Li2HfCoP2 (P-4m2) was studied in PBE (remark: another spin order may be lower), where its M_tot per f.u. equals 0.96 μ_B.
Within r²SCAN, yttrium thorium nitride (Y7ThN8) (P4_332) is found to have a M_tot per f.u. of 0.00 μ_B.